Computed values

Crystal	Space group	Functional	Remark	Result
ZrPdGa2	P4/mmm	r²SCAN	-	hull distance 99 meV/atom; cohesive energy per atom 4.50 eV/atom; electronic DOS g(E_F) 0.46 per eV per atom; γ_band 4.32 mJ/(mol K²); mass per unit volume 8.36 g/cm3
CoNi2Pt	Pmm2	r²SCAN	-	hull distance 42 meV/atom; cohesive energy per atom 4.99 eV/atom; electronic DOS g(E_F) 1.04 per eV per atom; γ_band 9.76 mJ/(mol K²); mass per unit volume 12.87 g/cm3; E_form (SOC) -0.058 eV/atom
Y2NbRh5Zn2	P4/mbm	r²SCAN	-	hull distance 37 meV/atom; cohesive energy per atom 5.15 eV/atom; electronic DOS g(E_F) 0.36 per eV per atom; γ_band 8.6 mJ/(mol K²); mass per unit volume 9.11 g/cm3
half-Heusler VCoSn	F-43m	r²SCAN	-	lowest zone-centre optic mode frequency (negative when imaginary) 229.4 cm-1; direction-averaged CLTE at 300 K 7.816 ppm/K; macroscopic Grüneisen parameter at 300 K 1.621; C_P(T = 300 K) 69.06 J/(mol K); S_298.15 84.33 J/(mol K)
Zr5Ir3	P63/mcm	r²SCAN	-	hull distance 10 meV/atom; cohesive energy per atom 7.04 eV/atom; electronic DOS g(E_F) 0.83 per eV per atom; γ_band 15.68 mJ/(mol K²); mass per unit volume 11.1 g/cm3; E_form (SOC) -0.816 eV/atom
SrAg4In6	P-6m2	r²SCAN	-	hull distance 25 meV/atom; cohesive energy per atom 2.72 eV/atom; electronic DOS g(E_F) 0.38 per eV per atom; γ_band 9.9 mJ/(mol K²); mass per unit volume 7.77 g/cm3
PrRh2Sn4	Pnma	r²SCAN	4f levels left out	hull distance 0.0 meV/atom; electronic DOS g(E_F) 0.30 per eV per atom; γ_band 4.97 mJ/(mol K²); mass per unit volume 9.05 g/cm3; E_form (SOC) -0.652 eV/atom
TiCoCu	I4mm	PBEsol+DMFT	-	γ_el 13.422 mJ/(mol K²)
TiNb2Pt4Al	R-3m	PBEsol+DMFT	-	γ_el 22.368 mJ/(mol K²)
Na2AmS3	C2/m	r²SCAN	-	hull distance 28 meV/atom; cohesive energy per atom 3.75 eV/atom; electronic DOS g(E_F) 0.27 per eV per atom; γ_band 3.84 mJ/(mol K²); mass per unit volume 4.65 g/cm3; E_form (SOC) -1.582 eV/atom
Ca10Pt7Ge3	P63/mcm	r²SCAN	-	hull distance 0.0 meV/atom; cohesive energy per atom 4.59 eV/atom; electronic DOS g(E_F) 0.18 per eV per atom; γ_band 8.6 mJ/(mol K²); mass per unit volume 7.05 g/cm3; E_form (SOC) -0.947 eV/atom
CaCu7O12	Im-3	r²SCAN	-	hull distance 59 meV/atom; cohesive energy per atom 4.03 eV/atom; electronic DOS g(E_F) 0.41 per eV per atom; γ_band 19.2 mJ/(mol K²); mass per unit volume 5.99 g/cm3
Tl2PdSe2	Pbam	r2SCAN+rVV10	-	hull distance 0.0 meV/atom; cohesive energy per atom 3.34 eV/atom; electronic DOS g(E_F) 0.08 per eV per atom; γ_band 0.95 mJ/(mol K²); mass per unit volume 8.82 g/cm3; E_form (SOC) -0.386 eV/atom
Y7In3N2	Cmmm	r2SCAN, harmonic	-	DFT (r2SCAN) vibrational entropy at T = 298 K 415 J/(mol K); highest Γ-point phonon frequency without LO-TO splitting (r2SCAN) 426 cm-1; max. imag. phonon freq. (r2SCAN, listed as negative, 0 if none) 0 cm-1; r2SCAN frequency of the lowest optical mode at Γ (negative values denote imaginary frequencies) 60 cm-1; ⟨ω_ph⟩ (r2SCAN) 173 cm-1; phonon zero-point energy computed with the r2SCAN functional 32.2 meV/atom
Ni2In	Cmcm	PBEsol+DMFT	-	γ_el 6.909 mJ/(mol K²)
Y6Al2N	Fm-3m	r²SCAN	-	lowest zone-centre optic mode frequency (negative when imaginary) 47.60 cm-1; direction-averaged CLTE at 300 K 10.87 ppm/K; macroscopic Grüneisen parameter at 300 K 1.310; C_P(T = 300 K) 217.62 J/(mol K); S_298.15 313.47 J/(mol K)
C10H18N2O6Zn2	P21/c	r2SCAN+rVV10	-	constant-volume heat capacity at 50 K 61 J/(mol K); constant-volume heat capacity at 100 K 137 J/(mol K); constant-volume heat capacity at 200 K 247 J/(mol K); constant-volume heat capacity at 298 K 342 J/(mol K); constant-volume heat capacity at 600 K 574 J/(mol K); constant-volume heat capacity at 1000 K 730 J/(mol K)
Cu5Al2Si	I4/mmm	r²SCAN	-	hull distance 105 meV/atom; cohesive energy per atom 4.00 eV/atom; electronic DOS g(E_F) 0.27 per eV per atom; γ_band 5.20 mJ/(mol K²); mass per unit volume 6.71 g/cm3
B33 HfPt	Cmcm	PET-OMAD-S (machine-learned potential)	-	lowest zone-centre optic mode frequency (negative when imaginary) 92.79 cm-1; direction-averaged CLTE at 300 K 8.015 ppm/K; macroscopic Grüneisen parameter at 300 K 1.922; C_P(T = 300 K) 49.26 J/(mol K); S_298.15 83.78 J/(mol K)
CuMg3Sn2S8	Imm2	r²SCAN	-	constant-volume heat capacity at 50 K 69 J/(mol K); constant-volume heat capacity at 100 K 176 J/(mol K); constant-volume heat capacity at 200 K 283 J/(mol K); constant-volume heat capacity at 298 K 316 J/(mol K); constant-volume heat capacity at 600 K 340 J/(mol K); constant-volume heat capacity at 1000 K 346 J/(mol K)
Mn5Co8Ga3	R-3m	r²SCAN	-	hull distance 14 meV/atom; cohesive energy per atom 4.11 eV/atom; electronic DOS g(E_F) 0.42 per eV per atom; γ_band 15.7 mJ/(mol K²); mass per unit volume 8.47 g/cm3
Ti2Au2Al3Ga	Fmmm	PBEsol+DMFT	-	γ_el 10.256 mJ/(mol K²)
LaSnOS2	P4/nmm	r²SCAN	-	hull distance 81 meV/atom; cohesive energy per atom 5.10 eV/atom; electronic DOS g(E_F) 0.22 per eV per atom; γ_band 2.55 mJ/(mol K²); mass per unit volume 5.20 g/cm3; E_form (SOC) -1.911 eV/atom
RbAuScTe3	P21/m	r2SCAN+rVV10	-	hull distance 56 meV/atom; cohesive energy per atom 3.68 eV/atom; electronic DOS g(E_F) 0.29 per eV per atom; γ_band 4.14 mJ/(mol K²); mass per unit volume 6.14 g/cm3; E_form (SOC) -0.953 eV/atom